First-principles data

r2SCAN meta-GGA predicts that Rb₃KHg₂F₉ (P3̄m1, no. 164) has a unit-cell volume of 288.6 Å³ and a number of formula units Z of 1.

SevenNet-0 (machine-learned potential) gives Tl₂Se (P3̄m1, no. 164) (remark: doubtful: it relaxed to a cell whose proportions differ from the given one's by over 8%) a unit-cell volume of 111.3 Å³, a number of formula units Z of 1 and a volume per atom of 37.09 Å³.

r2SCAN meta-GGA gives Au₅In (C2/m, no. 12) a unit-cell volume of 217.2 Å³ and a number of atoms in the cell of 12.

DFT (PBEsol) gives NbMo₂Pt₂Ge₆ (Cm, no. 8) a unit-cell volume of 343.0 Å³, a number of atoms in the cell of 22 and a volume per atom of 15.59 Å³.

r2SCAN meta-GGA predicts that Ag₃Ge₅As₂P₄ (I4̄2m, no. 121) has a unit-cell volume of 1152 Å³, a number of atoms in the cell of 56 and a volume per atom of 20.57 Å³.

r2SCAN meta-GGA predicts that CoPt₂Sn₃Te₃ (Pca2₁, no. 29) has a unit-cell volume of 1633 Å³, a number of formula units Z of 8 and a volume per atom of 22.68 Å³.

MACE-MPA-0 (machine-learned potential) gives Hf4PdPtNi2Si4 (Pm) a unit-cell volume of 208.0 Å³ and a number of formula units Z of 1.

r2SCAN+rVV10 predicts that CaHg2O2 (R-3m) has a unit-cell volume (hexagonal axes, 15 atoms) of 286.9 Å³.